compound & space group & system & method & computed lowest direct bandgap [eV] & expt. \\
\hline
Mg$_2$BaSb$_2$ & P$\bar{3}$m1 & - & hybrid DFT (HSE06) & 2.197 & - \\
FeP2 & Pnnm & on the lattice of RuP2 & GW (G₀W₀@PBE) & 0.693 & - \\
ringwoodite (dimagnesium silicate) & - & under an applied pressure of 7.5 GPa & HSE06@PBE & 7.385 & Mg2SiO4 (forsterite, Pnma) at ambient pressure: band gap = 8.7 eV (300 K, normal-incidence specular reflectance) \\
cubic zinc monosulfide & - & ε$_{biax}$ = -1.5% in the (001) plane & optB88-vdW & 1.981 & unstrained ZnS (β, F-43m): band gap = 3.6 eV (0 K) \\
2H delafossite copper indium oxide & - & - & DFT (r2SCAN) & 1.230 & - \\
GaInCu$_2$O$_4$ & P$\bar{3}$m1 & - & PBE+U & 1.753 & - \\
Zn$_2$CaAs$_2$ & P$\bar{3}$m1 & using the CaZn$_2$P$_2$ cell parameters & r2SCANh & 1.868 & - \\
GeSiO$_4$ (010) surface & Cmmm & film thickness 9.2 Å & PBE0@PBE & 4.704 & - \\